First-principles data

## NaAgCaSnS4 (#82)
MACE-MPA-0 (machine-learned potential) results
unit cell volume: 445.9 Å³
number of formula units Z: 2

## Y4Zr3TaAs4 (C2/m)
DFT-PBEsol results
unit cell volume (Z = 2): 502.7 Å³
volume per atom: 20.95 Å³

## Mo2SSe2Te (#6)
HSE06+D3 results
unit cell volume: 124.2 Å³
number of formula units Z: 1
volume per atom: 20.70 Å³

## Pt2In3 (P-3m1)
DFT-PBE results
unit cell volume (Z = 1): 104.1 Å³